r²SCAN predicts that beta-TaON (space group P21/c) (at 600 K) has a lattice thermal conductivity κ_L in the a direction of 11 W m⁻¹ K⁻¹, a lattice thermal conductivity κ_l in the b direction of 11 W m⁻¹ K⁻¹ and a c-axis lattice thermal conductivity of 11 W m⁻¹ K⁻¹.

PBEsol+SOC gives PdNi (space group Cmcm) (spins alternating (001) planes) (remark: doubtful: it includes the strain energy of another functional's geometry) an energy with respect to the ferromagnetically initialized state of 99.66 meV per Ni atom.

r²SCAN gives Y3ScCu4 (space group P4/mmm) a reflectance at a wavelength of 450 nm of 33 %, a reflectance at a wavelength of 550 nm of 40 %, a reflectance at a wavelength of 633 nm of 47 % and a reflectance at a wavelength of 650 nm of 51 %.

r²SCAN predicts that LiPd6Si4 (space group P-6m2) has a reflectance at a wavelength of 450 nm of 51 %, a reflectance at a wavelength of 550 nm of 47 %, a reflectance at a wavelength of 633 nm of 50 % and a reflectance at a wavelength of 650 nm of 51 %.

r²SCAN predicts that CaRhZn (space group Imma) has a d_NN(Rh–Zn) of 2.64 Å, a nearest-neighbour Zn–Zn distance of 2.64 Å and a d_NN(Ca–Rh) of 2.99 Å.

r²SCAN+rVV10 predicts that C5H22B11NSn (space group P-1) has an energy above the ground-state hull of 126 meV atom⁻¹, an E_coh per atom of 4.33 eV atom⁻¹, a density of 1.58 g/cc and a heat of formation with spin-orbit effects included of -0.138 eV atom⁻¹.

r²SCAN predicts that Hf2TiO6 (space group P4_2/mnm) has a u_rms of Hf along c at 298 K of 0.055 Å, a u_rms of Hf perpendicular to c at 298 K of 0.069 Å, a u_rms of Ti along c at 298 K of 0.060 Å, a u_rms of Ti perpendicular to c at 298 K of 0.075 Å, a u_rms of O along c at 298 K of 0.067 Å and a u_rms of O perpendicular to c at 298 K of 0.077 Å.

GGA-PBEsol gives ZrAgAu (space group I4mm) (on the lattice of TiAgAu) a lowest Γ-point phonon frequency excluding acoustic modes (imaginary reported as negative) of 149.6 cm^-1.

r²SCAN+rVV10 gives a (112)-oriented surface of Sc3AlSi2 (space group Immm) a work function Φ of 3.96 eV.

rev-vdW-DF2 predicts that Sc4SSe3Te2 (space group R3m) has a calculated lowest direct band-gap energy E_dir of 1.046 eV.

TM gives Ti4Ag4Cu4AlGa3 (space group P-43m) (remark: doubtful: it includes the strain energy of another functional's geometry) a ΔE_f of -0.12 eV atom⁻¹.

GGA-PBEsol gives Sc5CuSe6S2 (space group R3m) (+1% biaxial (0001) strain at constant perpendicular cell length) a calculated lowest direct band-gap energy E_dir of 0.831 eV.

r²SCAN+U predicts that BiCr(PO4)2 (space group P-3m1) has an E(VB) − E(VB−1) in the spin channel of the valence-band maximum of 0.11 eV.

AK13 gives Ga4Se3S (space group P63mc) (at 3 GPa) a m_h* (harmonic average over directions) of 0.431 m₀.

r²SCAN predicts that perovskite CuSeO3 (space group Pnma) has a modulus of rigidity (G) of 39.6 GPa, an E of 96.3 GPa, a Poisson's ratio (μ) of 0.21, a density of 5.37 g/cc, a bulk modulus −V(∂P/∂V) of 52.2 GPa and a universal anisotropy index A^U of 0.89.

r²SCAN gives Mg4Ag2ZnGa2 (space group P-1) a compression modulus of 60 GPa.

r²SCAN predicts that a (111)-oriented surface of LiPd3H4 (space group Cccm) has a surface energy per unit area of 0.95 J/m².

r²SCAN predicts that Ca2YPt9 (space group R-3m) has a 400–700 nm absorption cross section per volume of a sphere in water in the small-particle limit of 16 μm²/μm³ and a 700–1350 nm absorption cross section per volume of a sphere in water in the small-particle limit of 4.1 μm²/μm³.

r²SCAN gives AgCuIn2Sn2S8 (space group Imm2) (remark: signs depend on the cell's orientation) a SHG coefficient d32 of -34.6 pm/V, a SHG coefficient d33 of 27.6 pm/V and a SHG coefficient d31 of 17.7 pm/V.

HSE06 + SOC gives BaCuN (space group C2/c) a Seebeck coefficient at zero doping and 300 K with 1/τ(E) ∝ DOS(E) of -866 μV/K, a Seebeck coefficient at zero doping and 600 K with 1/τ(E) ∝ DOS(E) of -490 μV/K and a Seebeck coefficient at zero doping and 900 K with 1/τ(E) ∝ DOS(E) of -342 μV/K.

r²SCAN gives LaY2PuS4 (space group P2/m) an occupied Pu 5f band center relative to the Fermi level of -0.89 eV, a n(S 3p) per atom summed over filled states of 4.5 and an occupied S 3p band center relative to the Fermi level of -5.11 eV.

r²SCAN gives BeGaAlSe4 (space group I-4) a mean atomic volume of 22.5 Å^3/atom.

r²SCAN predicts that Sc6N5 (space group C2/m) has an elongation of the Wulff polyhedron of 1, a flatness of the equilibrium crystal habit of 1, a Wulff area fraction of the main facet family of 67 %, a mean surface energy of the equilibrium morphology of 1.37 J/m², a 5 nm particle formation energy of -1.842 eV atom⁻¹ and an equilibrium crystal shape (ECS) sphericity Ψ of 0.81.

r²SCAN predicts that MgSi(BO3)2 (space group R-3) has a ΔE_f of -2.78 eV atom⁻¹.